DFT results

r²SCAN gives tetragonal CuNiPd₆ (P4/mmm, no. 123) a volume of the conventional unit cell (8 atoms) of 112.7 Å³ and a volume per atom of 14.09 Å³.
PBEsol+D3(BJ) predicts that trigonal AcO₆ScTe (P312, no. 149) has a cell volume V (Z = 1) of 129.0 Å³.